First-principles data

Q: What does r²SCAN give for As1 Cr2 Pd8 (Immm)?
A: The bulk resistivity times mean free path along the axis where the product is largest is 27.3 ×10⁻¹⁶ Ω m².

Q: What does r²SCAN give for the Ga4 Rh2 Sc5 (101) surface (Pbam)?
A: The surface formation energy is 1.55 J m⁻².

Task: estimate the r2SCAN+U shifted to the HSE06 gap result for α-MnMoO4 (C2/m).
Answer: long-wavelength limit of the optical refractive index n_∞ 2.06, electronic dielectric constant 4.22, refractive index at 589 nm 2.13, Δn(λ → ∞) 0.027, birefringence at a wavelength of 589 nm 0.045 and Abbe number (ν_d) 19
Measurements on it find a refractive index of 2.11 (mean index, strongly birefringent).

Task: estimate the r²SCAN result for Fe3 Mn1 Pt12 (P4/mmm).
Answer: electronic DOS at the Fermi energy 0.78 per eV per atom

Q: What does r2SCAN+rVV10 give for CuAlSe2 (110) on a BiAlO3 (11-20) substrate?
A: The shortest film–substrate distance is 1.80 Å.

Q: What does r2SCAN + SOC give for K3MgH5 (I4/mcm)?
A: The valence-band spin-splitting energy is 0.00 meV, the valence-band spin-splitting coefficient α is 0.00 eV Å, the conduction-band spin splitting Δ_c is 0.00 meV and the CB spin-splitting coefficient α is 0.00 eV Å.

Q: What does r2SCAN+rVV10 shifted to the HSE06 gap give for C12H10CuN6O3 (P-1)?
A: The long-wavelength limit of the optical refractive index n_∞ is 1.87, the electronic dielectric constant is 3.49, the refractive index at 589 nm is 1.93, the Δn(λ → ∞) is 0.579, the birefringence at a wavelength of 589 nm is 0.653 and the Abbe number (ν_d) is 17.

Task: estimate the r²SCAN result for Gd1 H1 S1 (P6_3/mmc).
Answer: m*_DOS (electrons) 0.53 mₑ, conduction band effective density of states N_c at room temperature 9.7e+18 per cm³, separation between the lowest conduction band and the next one of the same spin 0.33 eV, valence-band hole effective mass 0.37 mₑ, hole density-of-states effective mass 0.63 mₑ and effective density of states at the valence band edge at room temperature 1.3e+19 per cm³

Task: estimate the r²SCAN result for Au1 P1 Sb2 (Cm).
Answer: nearest-neighbour bond length d(Au–P) 2.52 Å, nearest-neighbour bond length d(Sb–P) 2.58 Å and nearest-neighbour bond length d(Au–Sb) 2.77 Å

Task: estimate the r²SCAN result for Ag3(PO4)2 (P21/c).
Answer: cell volume per atom 13.2 A^3/atom

Task: estimate the r2SCAN + SOC result for Ba2 N4 Ti1 Zr1 (P4mm) (remark: The undoped crystal's own electrons and holes change the coefficient by 10 μV/K or more up to 10¹⁸ per cm³ at 900 K, and the second set's often at heavier doping and lower temperature too. Those values hang on the gap, and on giving electrons and holes the same relaxation time. r2SCAN usually makes a gap too narrow. HSE06 gives these bands a gap of 1.86 eV).
Answer: equilibrium electron-hole pair density of the undoped crystal at 600 K 1.7e+15 per cm³ and equilibrium electron-hole pair density of the undoped crystal at 900 K 1.3e+17 per cm³

Q: What does r²SCAN give for Mn2 P1 (Pnma)?
A: The 3d orbital population per Mn atom (occupied states) is 5.9, the occupied Mn 3d band centre relative to E_F is -2.49 eV, the 3p orbital population per P atom (occupied states) is 3.8 and the occupied P 3p band centre relative to E_F is -5.46 eV.

Task: estimate the r²SCAN result for MgHf3B8 (P6/mmm).
Answer: crystallographic density D_x 9.11 g/cm3, energy above the convex hull of competing phases 21 meV atom⁻¹, cohesive energy 6.70 eV per atom and electronic DOS g(E_F) 0.12 per eV per atom

Q: What does r²SCAN give for Ta3O6N (Cm)?
A: The elastic stiffness constant C44 is 57.1 GPa, the elastic stiffness constant C55 is 58.1 GPa, the elastic stiffness constant C66 is 52.4 GPa, the elastic stiffness constant C15 is 0.1 GPa, the elastic stiffness constant C25 is 4.0 GPa and the elastic stiffness constant C35 is 2.8 GPa.

Task: estimate the r²SCAN result for HfZrBiP (P-6m2).
Answer: B_0 116 GPa

Task: estimate the r2SCAN+rVV10 with HSE06 band edges result for In (001) deposited on 4H SiC (11-20) (remark: this method failed a lab check: a barrier's change between two metals on one substrate).
Answer: φ_Bn 1.56 eV and φ_Bp 1.58 eV